Computed values

## Ca₂LiNSe [P4/mmm, #123]
r2SCAN results
valence-band separation Ev1 − Ev2: 0.00 eV

## Bi₃RbO₄I₂ [Amm2, #38]
r2SCAN results
valence-band separation Ev1 − Ev2: 0.10 eV

## C₉H₁₀N₂S₂ [P1̄, #2]
r2SCAN+rVV10 results
valence-band separation Ev1 − Ev2: 0.16 eV

## SnAl₂Na₂S₆ [C2/m, #12]
r2SCAN results
valence-band separation Ev1 − Ev2: 0.13 eV

## Ta₂BiK₃O₉ [P3̄m1, #164]
r2SCAN results
valence-band separation Ev1 − Ev2: 0.00 eV

## Ge₃Te₂Se [P3m1, #156]
r2SCAN+rVV10 results
valence-band separation Ev1 − Ev2: 0.39 eV

## Hf₂ON₂ [P1, #1]
r2SCAN results
valence-band separation Ev1 − Ev2: 0.10 eV

## CuLu₂KS₄ [Cmcm, #63]
r2SCAN results
valence-band separation Ev1 − Ev2: 0.12 eV